DFT results

| formula | symmetry | method | result |
|---|---|---|---|
| CsICl2 | R-3m, rhombohedral | PBE | conventional cell volume (hexagonal axes) 453.6 Å³; number of atoms in the cell 12 |
| W8Cu | I4/mmm, tetragonal | PBEsol | conventional cell volume (Z = 2) 276.3 Å³; volume per atom 15.35 Å³ |